## CaCoF4 in I41/a
r2SCAN+U results
remark: elastically unstable
ρ_calc: 3.87 g/cm^3

## Cs2NaMnClF5 in I4mm
HSE06 hybrid DFT results
ρ_calc: 3.909 g/cm^3
average nearest-neighbor distance: 2.276 Å
lattice constant a: 6.491 Å
c: 9.563 Å
average Mn-site bond length (5 nearest neighbors): 1.922 Å

## Ba4BiScTi4O15 in Cmmm
r2SCAN meta-GGA results
ρ_calc: 6.39 g/cm^3

## MoNi2P2 in P-3m1
r2SCAN meta-GGA results
ρ_calc: 7.042 g/cm^3
average nearest-neighbor distance: 2.234 Å
lattice constant a: 3.633 Å
c: 5.679 Å
average Mo-site bond length (12 nearest neighbors): 2.716 Å